Nb5GaB2 [I4/mcm] | r²SCAN with the coupling to phonons | γ (r2SCAN, with SOC correction if any): 11.58 mJ/(mol K²)